Crystal  Space group  Theory  Cohesive energy [eV atom⁻¹]  Density [g/cm3]
Ba9Sr4Ca2  P-3m1  r2SCAN  1.98  3.03
Ba3CaZn2  P4/mmm  r2SCAN  1.97  4.00